Pt4AlGa3 (Im-3m, No. 229) by r²SCAN → formation enthalpy -0.60 eV atom⁻¹
MoCu3Te4 (P-43m, No. 215) by DFT-LDA (remark: doubtful: it includes the strain energy of another functional's geometry) → formation enthalpy 0.02 eV atom⁻¹
MgSnAs2 (Pna2_1, No. 33) by PET-MAD-S 1.6 (machine-learned potential) → formation enthalpy -0.40 eV atom⁻¹
BeGaAl2GeN5 (Cmc2_1, No. 36) by r²SCAN → formation enthalpy -1.05 eV atom⁻¹